Computed values

- C16H16O4S [P-1]: r2SCAN+rVV10 EFG tensor eigenvalue V_zz for S 17.5 ×10²¹ V/m², asymmetry parameter of the electric field gradient at S 0.72, S quadrupolar coupling constant C_Q (absolute value) 29.4 MHz, highest NQR transition frequency for S 15.9 MHz
- AgMo2O2(PO4)(P2O7) [P21/c, no. 14]: r2SCAN+U elastic constant C11 223 GPa, elastic constant C12 9.4 GPa, elastic constant C13 38.4 GPa, elastic constant C22 96.9 GPa, elastic constant C23 49.6 GPa, elastic constant C33 84.1 GPa
- Sc4BiS2 [Cmcm, no. 63]: r2SCAN+rVV10 shear modulus G 46 GPa, modulus of elasticity 118 GPa
- Ag3SiF7 [Cm, no. 8], (100) plane strained biaxially by +4.5%: PBEsol min. optical phonon freq. at Γ (imag. as negative) 32.23 cm^-1
- CsBeScSe3 [Cmcm, no. 63]: r2SCAN+rVV10 m*_DOS (electrons) 2.1 m_0, N_c at 300 K 7.8e+19 cm⁻³, energy difference between the first and second conduction bands 0.11 eV, hole mass 0.55 m_0, m*_DOS,h 1.1 m_0, effective valence band density of states (300 K) 2.9e+19 cm⁻³
- Zr4Ta4Se3S [I4mm, no. 107]: rVV10 calculated bandgap energy 0.00 eV
- PtSnS [Pca21, no. 29]: r2SCAN (remark: signs depend on the cell's orientation) lattice contribution to the linear electro-optic coefficient r33 -0.16 pm/V, lattice contribution to the linear electro-optic coefficient r51 0.17 pm/V, lattice contribution to the linear electro-optic coefficient r42 -0.06 pm/V, lattice contribution to the linear electro-optic coefficient r23 -0.57 pm/V, lattice contribution to the linear electro-optic coefficient r13 -0.34 pm/V
- MnFe6Co5 [Cmmm, no. 65]: r2SCAN plasma frequency 5.22 eV, rms electron group velocity at E_F 4.94 ×10⁵ m/s, bulk resistivity × electron mean free path 12.4 ×10⁻¹⁶ Ω m², ω_p,min 4.94 eV, ω_p,max 5.69 eV, ρλ product along the best axis 11.0 ×10⁻¹⁶ Ω m²